Calculated properties

double perovskite NbScBa2O6 (space group Fm-3m, No. 225) was studied in HSE, where its cell volume V equals 554.0 Å³, its number of formula units Z equals 4 and its volume per atom equals 13.85 Å³.
Within LDA, MgHf7C4N4 (space group R3m) is found to have a volume of the unit cell (hexagonal axes, Z = 3) of 553.0 Å³.
Within r²SCAN, PbTi2O5 (space group C2) is found to have a volume of the unit cell (48 atoms) of 592.9 Å³.
Sr2PbO4-type manganese orthogermanate was studied in SevenNet-l3i5 (machine-learned potential) (remark: not the ground state), where its cell volume (14 atoms) equals 151.5 Å³.
Hg2BeTe3 (space group Imm2) was studied in r²SCAN, where its cell volume equals 366.4 Å³ and its number of atoms in the cell equals 12.
Within LDA, In2Te (space group C2/m, No. 12) (remark: doubtful) is found to have a unit cell volume (12 atoms) of 340.9 Å³.
Within GGA-PBEsol, Pt3Pd4Sn (space group C2/m) is found to have a unit cell volume (16 atoms) of 244.1 Å³.
Within r2SCAN+rVV10, Fe4NiS4 (space group Cmcm, No. 63) is found to have a unit cell volume (36 atoms) of 601.2 Å³.
PtMo3Hf2 (space group R-3m, No. 166) was studied in r2SCAN+SOC, where its unit cell volume (hexagonal axes) equals 316.6 Å³, its number of formula units Z equals 3 and its volume per atom equals 17.59 Å³.
fluorite-type lutetium dihydride (space group Fm-3m, No. 225) was studied in rev-vdW-DF2, where its unit cell volume (Z = 4) equals 124.6 Å³.
Sn3Te2Se (space group P-3m1) was studied in r²SCAN, where its cell volume V equals 182.8 Å³ and its number of atoms in the cell equals 6.
AlInN2 (space group R-3m, No. 166) was studied in GGA-PBEsol, where its cell volume V (hexagonal axes) equals 125.0 Å³ and its number of formula units Z equals 3.